{"formula": "cerium silver bromide CeAg3Br8", "sg": "#166", "xc": "r2SCAN+rVV10", "electronic DOS at the Fermi energy [per eV per atom]": 0.68}
{"formula": "amorphous (Ta2O5)0.52(Ga2O3)0.26(Bi2O3)0.22", "xc": "r2SCAN+rVV10", "remark": "a learned potential made the glass", "mass density (ρ) [g/cm3]": 7.34}
{"formula": "Zr-Fe-Zn compound Zr4FeZn", "sg": "#124", "xc": "r2SCAN", "computed energy band gap [eV]": 0.00}
{"formula": "yttrium ruthenium germanide Y4RuGe8", "sg": "#25", "xc": "r2SCAN", "Y 4d electron count per atom (filled states)": 2.1, "yttrium 4d band centre (filled states only, Fermi level at zero) [eV]": -2.45, "Ru 4d electron count per atom (filled states)": 7.5, "ruthenium 4d band centre (filled states only, Fermi level at zero) [eV]": -2.57, "Ge 4s electron count per atom (filled states)": 1.4, "germanium 4s band centre (filled states only, Fermi level at zero) [eV]": -8.41}
{"formula": "ordered Cd0.5Zn0.5Te0.25Se0.75", "sg": "#5", "xc": "r2SCAN and r2SCAN+rVV10", "remark": "signs depend on the cell's orientation", "ionic contribution to the electro-optic coefficient r32 [pm/V]": 0.33, "ionic contribution to the electro-optic coefficient r43 [pm/V]": 0.28, "ionic contribution to the electro-optic coefficient r61 [pm/V]": -0.46, "ionic contribution to the electro-optic coefficient r12 [pm/V]": -0.29, "ionic contribution to the electro-optic coefficient r41 [pm/V]": 0.39, "ionic contribution to the electro-optic coefficient r52 [pm/V]": 0.25}
{"formula": "lithium calcium plutonium oxide LiCa2PuO6", "sg": "#14", "xc": "r2SCAN", "electron effective mass m* along a direction tilted 4° from the reciprocal axis a* [m_e]": 7.0, "electron mass parallel to the b-axis [m_e]": 8.5, "electron effective mass me* at 4° from c [m_e]": 10}
{"formula": "I4/mmm WSi2(001) on Fm-3m LuN(100)", "xc": "r2SCAN+rVV10", "minimum distance across the interface d_min [Å]": 1.84, "interfacial dipole [eV]": 2.09}
{"formula": "Sc4TaCo5", "sg": "P4/mmm", "xc": "r2SCAN", "free-carrier plasma frequency [eV]": 2.83, "√⟨v_F²⟩ [×10⁵ m/s]": 3.47, "electrical resistivity times electron MFP [×10⁻¹⁶ Ω m²]": 23.6, "plasma frequency along the direction where it is lowest [eV]": 1.46, "largest principal plasma frequency [eV]": 3.31, "product of bulk resistivity and mean free path (ρ0λ) along the optimal axis [×10⁻¹⁶ Ω m²]": 17.4}
{"formula": "YFeAl", "sg": "Amm2", "xc": "r2SCAN", "formation energy per atom [eV/atom]": -0.27}
{"formula": "NiO2H2", "sg": "#164", "xc": "r2SCAN+U+rVV10", "Ni 3d electron count per atom (filled states)": 8.2, "centre of gravity of the occupied Ni 3d states with respect to the top of the valence band [eV]": -2.42, "O 2p electron count per atom (filled states)": 5.2, "centre of gravity of the occupied O 2p states with respect to the top of the valence band [eV]": -3.90, "H 1s electron count per atom (filled states)": 0.3, "centre of gravity of the occupied H 1s states with respect to the top of the valence band [eV]": -6.67}
{"formula": "calcium iron oxide Ca4Fe9O17", "sg": "#5", "xc": "r2SCAN+rVV10", "remark": "without scattering by electrons or spins", "r2SCAN-BTE κl ∥ a at room temperature [W/(m K)]": 5.99, "lattice thermal conductivity along the b axis at room temperature (BTE, r2SCAN) [W/(m K)]": 5.90, "c-axis κ_lat at room temperature from first-principles Boltzmann transport (r²SCAN) [W/(m K)]": 4.29, "Tr(κL)/3 of the isotopically pure material at room temperature (BTE, r2SCAN functional) [W/(m K)]": 5.40, "highest principal lattice thermal conductivity (LTC) at room temperature from an r2SCAN phonon BTE calculation [W/(m K)]": 5.99}
{"formula": "Mg2Cd3Se5", "sg": "I-4m2", "xc": "r2SCAN with spin–orbit coupling", "relaxation-time-normalized electrical conductivity of the undoped crystal parallel to the a axis at 900 K [×10¹⁸ per Ω m s]": 0.00012, "intrinsic c-axis conductivity normalised by the relaxation time τ at 900 K [×10¹⁸ per Ω m s]": 0.00010}
{"formula": "hexagonal ScAl3C3(0001)/tetragonal CuInSe2(101) junction", "xc": "r2SCAN+rVV10", "interfacial work of separation [J/m^2]": 1.87, "minimum distance across the interface d_min [Å]": 1.93, "interfacial dipole [eV]": -2.24}
{"formula": "MgNa3HP2O8", "sg": "#2", "case": "electrons", "xc": "r2SCAN with spin–orbit coupling", "Seebeck coefficient (1e+18 cm⁻³ doping, 300 K) [uV/K]": -402, "Seebeck coefficient (1e+19 cm⁻³ doping, 300 K) [uV/K]": -211, "Seebeck coefficient (1e+20 cm⁻³ doping, 300 K) [uV/K]": -67}
{"formula": "Mo-Al compound MoAl5", "sg": "#167", "xc": "rev-vdW-DF2", "average DOS within approximately ±0.4 eV of the Fermi level [states/eV per atom]": 0.256}
{"formula": "HfCdY2Rb4O8", "sg": "#64", "xc": "G0W0 from r2SCAN", "one-shot GW band gap [eV]": 4.99}